At the GGA-PBEsol level, IrSn (space group P213) (wavelength: 633, thickness: 10) shows a chroma C* of 8, a share of sunlight that a flat surface absorbs of 47 %, a transmittance of daylight through a film 10 nm thick of 18 %, a width of the hyperbolic range of photon energy of 0.00 eV, a contrast of the reflectance between polarisations at 633 nm of 0 points and a mean absorption of a small sphere in water from 400 to 700 nm of 11.4 μm² per μm³.

According to GGA-PBEsol, PdHg2 (space group Fm-3m) (wavelength: 633, thickness: 10) has a chroma C* of 10, a share of sunlight that a flat surface absorbs of 25 %, a share of daylight that a film 10 nm thick passes of 41 % and a width of the hyperbolic range of photon energy of 0.00 eV.

At the GGA-PBEsol level, LiNiSb (space group P63/mmc) (wavelength: 633, thickness: 10) shows a chroma C* of 18, a share of sunlight that a flat surface absorbs of 42 %, a transmittance of daylight through a film 10 nm thick of 45 %, a width of the hyperbolic range of photon energy of 0.00 eV, a contrast of the reflectance between polarisations at 633 nm of 12 points and a mean absorption of a small sphere in water from 400 to 700 nm of 27.5 μm² per μm³.

According to GGA-PBEsol, CaInSn2 (space group P4/mmm) (wavelength: 633, thickness: 10) has a chroma C* of 1, a share of sunlight that a flat surface absorbs of 20 %, a transmittance of daylight through a film 10 nm thick of 21 %, a width of the hyperbolic range of photon energy of 0.00 eV and a contrast of the reflectance between polarisations at 633 nm of 7 points.

At the GGA-PBEsol level, Ba6Pd2Si (space group P-62m) (wavelength: 633, thickness: 10) shows a chroma C* of 5, a share of sunlight that a flat surface absorbs of 48 %, a transmittance of daylight through a film 10 nm thick of 32 %, a width of the hyperbolic range of photon energy of 0.00 eV, a contrast of the reflectance between polarisations at 633 nm of 7 points and a mean absorption of a small sphere in water from 400 to 700 nm of 19.5 μm² per μm³.

According to GGA-PBEsol, Sc2AlGe (space group Fm-3m) (wavelength: 250, thickness: 10) has a chroma C* of 4, a share of sunlight that a flat surface absorbs of 35 %, a share of daylight that a film 10 nm thick passes of 23 % and a width of the hyperbolic range of photon energy of 0.00 eV.

At the r²SCAN level, LaPtSn (space group P-62m) (wavelength: 633, thickness: 10) shows a chroma C* of 6, a share of sunlight that a flat surface absorbs of 47 %, a transmittance of daylight through a film 10 nm thick of 24 %, a width of the hyperbolic range of photon energy of 0.00 eV and a contrast of the reflectance between polarisations at 633 nm of 16 points.

According to GGA-PBE, MgPt4Al4 (space group R-3m) (wavelength: 633, thickness: 10) has a chroma C* of 12, a share of sunlight that a flat surface absorbs of 34 %, a share of daylight that a film 10 nm thick passes of 38 % and a width of the hyperbolic range of photon energy of 0.00 eV.

At the r²SCAN level, Pd5InGe (space group P4/mmm) (wavelength: 1550, thickness: 10) shows a chroma C* of 3, a share of sunlight that a flat surface absorbs of 37 %, a transmittance of daylight through a film 10 nm thick of 21 %, a width of the hyperbolic range of photon energy of 0.00 eV and a contrast of the reflectance between polarisations at 1550 nm of 5 points.

At the r²SCAN level, ThSbN (space group I4/mmm) (wavelength: 1064, thickness: 10) shows a chroma C* of 20, a share of sunlight that a flat surface absorbs of 45 %, a transmittance of daylight through a film 10 nm thick of 72 %, a width of the hyperbolic range of photon energy of 1.71 eV and a contrast of the reflectance between polarisations at 1064 nm of 60 points.

At the r²SCAN level, BaCu (space group P63/mmc) shows a chroma C* of 17, a lightness L* of 79, a redness a* of 5, a yellowness b* of 16, a least plasma energy over polarisations of 2.72 eV and a share of sunlight that a flat surface absorbs of 42 %.

According to r²SCAN, LaAuAl (space group Imm2) (wavelength: 633, thickness: 10) has a chroma C* of 1, a share of sunlight that a flat surface absorbs of 44 %, a transmittance of daylight through a film 10 nm thick of 25 %, a width of the hyperbolic range of photon energy of 0.00 eV and a contrast of the reflectance between polarisations at 633 nm of 3 points.